DFT results

Crystal	Symmetry	Theory	Result
delta-niobium mononitride	-	LDA	conventional cell volume (8 atoms) 81.72 Å³; volume per atom 10.21 Å³
Ti5In4Al	P4/mmm	PBEsol	conventional cell volume 178.9 Å³; number of formula units Z 1; volume per atom 17.89 Å³